double perovskite OsMgSr2O6 by r2SCAN → permittivity at 633 nm (ε1) 5.2, permittivity at 633 nm (ε2) 0.11
Ba3ZnSi3 [Imm2] by r2SCAN → permittivity at 633 nm (ε1) 6.6, permittivity at 633 nm (ε2) 11
Zn3Cu3Ni2 [P-62m] by r2SCAN → permittivity at 633 nm (ε1) -5.1, permittivity at 633 nm (ε2) 13
TaV5W4 [P4/mmm] by r2SCAN → permittivity at 633 nm (ε1) 2.1, permittivity at 633 nm (ε2) 23
Au10Ag2Sr [Fmmm] by r2SCAN → permittivity at 633 nm (ε1) -12, permittivity at 633 nm (ε2) 9.0
NiRhSn2 [Pmc21] by r2SCAN → permittivity at 633 nm (ε1) -0.91, permittivity at 633 nm (ε2) 18
InZrIr2 [Pmmm] by r2SCAN → permittivity at 633 nm (ε1) 11, permittivity at 633 nm (ε2) 21
SnPd5Ca2 [I4mm] by r2SCAN → permittivity at 633 nm (ε1) -8.0, permittivity at 633 nm (ε2) 18
Rh6Ta2B [Fm-3m] by r2SCAN → permittivity at 633 nm (ε1) 24, permittivity at 633 nm (ε2) 20
Y2MgZrN [P4/mmm] by r2SCAN → permittivity at 633 nm (ε1) 5.2, permittivity at 633 nm (ε2) 14
SnZn4Ca5 [P4/mmm] by r2SCAN → permittivity at 633 nm (ε1) -5.3, permittivity at 633 nm (ε2) 10
Pd6NaSi4 [P-6m2] by r2SCAN → permittivity at 633 nm (ε1) -1.6, permittivity at 633 nm (ε2) 14